Simulation summary

According to SOGGA, LTO La2NiO4 has a magnetic moment of 0.18 μB/atom.
According to DFT-r2SCAN, orthorhombic intermetallic LaPtCu2Ga2 in Cmmm has an electrons per atom (filled shells, Cu 3d) of 9.7, a band centre from the Fermi level (filled shells, Cu 3d) of -3.33 eV, an electrons per atom (filled shells, Ga 4s) of 1.2, a band centre from the Fermi level (filled shells, Ga 4s) of -7.08 eV, an electrons per atom (filled shells, Ga 4p) of 2.3 and a band centre from the Fermi level (filled shells, Ga 4p) of -3.49 eV.
According to DFT-r2SCAN, hexagonal intermetallic Mg3Pd in P63cm has a resistivity rise at 300 K of 0.36 % per K, a resistivity at 77 K of 2.3 μΩ cm, a resistivity of 8nm wire along best of three axes at 300 K of 23 μΩ cm, a current weighted mean free path at 300 K of 11 nm, a Drude lifetime at 300 K of 13 fs and an electronic thermal conductivity by Wiedemann Franz at 300 K of 55 W/(m K).
According to DFT-r2SCAN, orthorhombic Mg2InSbN4 in Pmn21 (at 600 K) has a lattice thermal conductivity of 21 W/(m K), an isotopically pure lattice thermal conductivity of 21 W/(m K), a lattice thermal conductivity in 100 nm grains of 9.6 W/(m K), a lattice thermal diffusivity of 7.6 mm²/s, an isochoric heat capacity of 2.73 MJ/(m³ K) and a heat capacity weighted anharmonic linewidth percent of frequency of 1.1.
At the GW (G0W0@r2SCAN) level, FeAlF5 in Immm shows a calculated band gap of 6.58 eV.
According to DFT-r2SCAN, trigonal BiAlTeO6 in P-31c has a volume of 12.4 Å³/atom.
According to DFT-r2SCAN, orthorhombic CsLi2BS3 in Pnma has a field gradient Vzz (Cs) of 5.83 ×10²¹ V/m², a field gradient's asymmetry (Cs) of 0.54, a quadrupole coupling size (Cs) of 0.483 MHz, a highest NQR line (Cs) of 0.100 MHz, a field gradient Vzz (Li) of 0.10 ×10²¹ V/m² and a field gradient's asymmetry (Li) of 0.99.
At the DFT-r2SCAN level, Si(001) contacted by Ir shows an interface energy of -1.72 J/m².
According to r2SCAN + SOC, mobile holes (h⁺) in cubic ruthenium titanium silicide (Ru2TiSi) in Fm-3m (remark: The undoped crystal's own electrons and holes change the coefficient by 10 μV/K or more up to 10¹⁹ per cm³ at 300 K, up to 10¹⁹ at 600 K and up to 10²⁰ at 900 K, and the second set's often at heavier doping and lower temperature too. Those values hang on the gap, and on giving electrons and holes the same relaxation time. HSE06 gives these bands a gap of 0.71 eV) has a highest power factor over relaxation time (with a coefficient of at least 100 microvolt per K, 300 K) of 5.5 ×10¹⁰ W/(m K² s).
According to r2SCAN+rVV10, monoclinic cesium actinium uranium telluride (Cs3AcU2Te6) in C2/m has an electron effective mass of 0.43 m_e.
According to DFT-r2SCAN, orthorhombic gallium orthotantalate in Pnc2 (at 600 K) has a cubic forces at classical thermal displacements percent of harmonic of 18, a four phonon percent of heat carrying phonons scattering of 9 and a tunnelling percent of conductivity of 22.
According to DFT-r2SCAN, B2P2O7F2 in C2 has a shear modulus of 29 GPa and a Young's modulus of 67 GPa.